DFT results

When Pd5AgGe in P4/mmm, No. 123 is calculated with r²SCAN, the product of resistivity and electron mean free path along the least favourable axis is 15.6 ×10⁻¹⁶ Ω m².
We ran r²SCAN on Hf2In in I4/mmm and found that its product of resistivity and electron mean free path along the least favourable axis is 16.9 ×10⁻¹⁶ Ω m².